r2SCAN+U+rVV10 run on VOCl (Pmmn) finished: phonon contribution to the entropy (T = 50 K) = 4.8 J/(mol K), phonon contribution to the entropy (T = 100 K) = 16.8 J/(mol K), phonon contribution to the entropy (T = 200 K) = 43.5 J/(mol K), phonon contribution to the entropy (T = 298 K) = 65.7 J/(mol K), phonon contribution to the entropy (T = 600 K) = 112.2 J/(mol K), phonon contribution to the entropy (T = 1000 K) = 149.1 J/(mol K) [experiment: standard entropy = 18 cal/(mol K) (298 K)]
r2SCAN run on tetragonal AgAl3As2Se2 (P-4m2) finished: constant-volume heat capacity at 50 K = 57.6 J/(mol K), constant-volume heat capacity at 100 K = 109.6 J/(mol K), constant-volume heat capacity at 200 K = 161.6 J/(mol K), constant-volume heat capacity at 298 K = 180.0 J/(mol K), constant-volume heat capacity at 600 K = 194.4 J/(mol K), constant-volume heat capacity at 1000 K = 197.6 J/(mol K)